Calculated properties

[optB86b-vdW] Li₂S₄SiSr (space group I4̄2m, No. 121): volume of the conventional unit cell = 323.8 Å³, number of atoms in the cell = 16, volume per atom = 20.24 Å³
[vdW-DF-C09] Mn₂Nb₃Pd (space group P4/mmm, No. 123): unit-cell volume (6 atoms) = 88.40 Å³
[r2SCAN+rVV10] Ti4TaCo3 (space group P4/mmm): unit cell volume = 111.1 Å³, number of atoms in the cell = 8
[r2SCAN+rVV10] Cs2Na2OAt2 (space group I4/mmm): volume of the unit cell = 500.7 Å³, number of formula units Z = 2
[r2SCAN meta-GGA] Mg₁₄VZn (space group Amm2, No. 38): conventional cell volume (32 atoms) = 681.9 Å³, volume per atom = 21.31 Å³
[r2SCAN meta-GGA] Ge₂Ir₂Sr (space group I4/mmm, No. 139): volume of the unit cell (Z = 2) = 190.4 Å³
[DFT (PBEsol)] Cu₂PS₄ (space group I4̄2m, No. 121): unit cell volume = 260.3 Å³, number of atoms in the cell = 14
[DFT (PBE)] zinc-blende CHf: cell volume (8 atoms) = 128.4 Å³
[DFT (PBEsol)] ScHfAl4 (space group F-43m): conventional cell volume = 415.1 Å³, number of atoms in the cell = 24, volume per atom = 17.29 Å³
[DFT-LDA] ordered CdSe₀.₂₅Te₀.₂₅S₀.₅ (space group Amm2, No. 38): cell volume V = 436.8 Å³, number of atoms in the cell = 16
[PET-OMat-S+D3(BJ) (machine-learned potential)] Mo₄S₅Se₃ (space group P3m1, No. 156): volume of the conventional unit cell = 219.4 Å³, number of formula units Z = 1
[r2SCAN meta-GGA] Cd₂Mg₂SeTe₃ (space group R3m, No. 160): cell volume (hexagonal axes) = 788.5 Å³, number of formula units Z = 3
[DFT (PBEsol)] AgI₃Na₂ (space group P3̄m1, No. 164): cell volume V = 183.7 Å³, number of atoms in the cell = 6
[PET-OMat-S (machine-learned potential)] NiPbPrRhSb (space group P4/nmm, No. 129): volume of the conventional unit cell = 214.3 Å³, number of atoms in the cell = 10
[r2SCAN meta-GGA] AgNbTa (space group P4/nmm, No. 129): conventional cell volume = 106.1 Å³, number of formula units Z = 2
[MS-B86bl] AgGaTiZn (space group Pmmm, No. 47): volume of the conventional unit cell (4 atoms) = 63.27 Å³, volume per atom = 15.82 Å³